Calculated properties

compound	method	remark	calculated Tauc gap [eV]	refractive index at 633 nm
glassy Si–Mg–B–Al–O–N (25 at.% Si, 7.4 at.% Mg, 4.9 at.% B, 3.7 at.% Al, 36.6 at.% O and 22.4 at.% N)	r²SCAN with HSE06's shift	a learned potential made the glass	5.246	1.721